Within HSE06+D3(BJ), TiSnSe4 (space group C2/m) (+1.2% biaxial strain in the (100) plane) is found to have a near-Fermi-level density of states (DOS, window half-width ≈ 0.2 eV) of 0.126 states/eV per atom, a total energy per atom referenced to zero strain of 2.774 meV per atom and an average of the two in-plane principal stresses (tension taken as positive) of 1.578 GPa.
Within DFT-PBEsol, tetragonal Ga6LaPd (space group P4/mmm) (remark: doubtful) is found to have a near-Fermi-level density of states (DOS, window half-width ≈ 0.2 eV) of 0.297 states/eV per atom.
Within DFT-PBEsol, tetragonal CdPd8 (space group I4/mmm) is found to have a near-Fermi-level density of states (DOS, window half-width ≈ 0.2 eV) of 1.359 states/eV per atom.
Within DFT-PBEsol, Rh3PtCu4 (space group P2/m) (on the lattice of Co3PtCu4) is found to have a near-Fermi-level density of states (DOS, window half-width ≈ 0.2 eV) of 0.757 states/eV per atom.
Within TM, a monoclinic Al6Ti(100) slab (space group C2/m) (4.7 Å thin film) (remark: doubtful) is found to have a near-Fermi-level density of states (DOS, window half-width ≈ 0.2 eV) of 0.613 states/eV per atom.
Within DFT (LDA), orthorhombic Pt2Ta (space group Immm) is found to have a near-Fermi-level density of states (DOS, window half-width ≈ 0.2 eV) of 0.497 states/eV per atom and a Fermi velocity averaged over the Fermi surface of 6.375 10⁵ m/s.
orthorhombic Ir7Ti2 (space group Fmmm) was studied in DFT (LDA), where its near-Fermi-level density of states (DOS, window half-width ≈ 0.2 eV) equals 1.061 states/eV per atom.
Within vdW-DF2, tetragonal MnNb2Zr (space group P4/mmm) (+1.5% uniaxial strain parallel to [110]) is found to have a near-Fermi-level density of states (DOS, window half-width ≈ 0.2 eV) of 1.041 states/eV per atom, a Fermi velocity averaged over the Fermi surface of 3.408 10⁵ m/s, a total energy per atom referenced to zero strain of 0.525 meV per atom and an applied uniaxial stress (σ > 0 for tension) of 0.720 GPa.
Within TM, orthorhombic Cr2PtRh (space group Cmmm) (remark: not the ground state; doubtful) is found to have a near-Fermi-level density of states (DOS, window half-width ≈ 0.2 eV) of 1.138 states/eV per atom and a Fermi velocity averaged over the Fermi surface of 3.021 10⁵ m/s.
ZrTiMo2Si2 (space group P4mm) was studied in DFT-PBEsol, where its near-Fermi-level density of states (DOS, window half-width ≈ 0.2 eV) equals 0.648 states/eV per atom.
Within vdW-DF3-opt2, Y2IrSi (space group Amm2) is found to have a near-Fermi-level density of states (DOS, window half-width ≈ 0.2 eV) of 0.669 states/eV per atom and a Fermi velocity averaged over the Fermi surface of 3.162 10⁵ m/s.
cubic CdPd3 (space group Pm-3m) was studied in hybrid DFT (HSE06), where its near-Fermi-level density of states (DOS, window half-width ≈ 0.2 eV) equals 0.694 states/eV per atom.